First-principles data

Formula; Space group; Theory; Separation of the n-type and p-type Fermi-level pinning energies [eV]
Al17P18H3; Cm, #8; derived from HSE06, and from the study of doping limits (r²SCAN, against HSE06's band edges); 0.58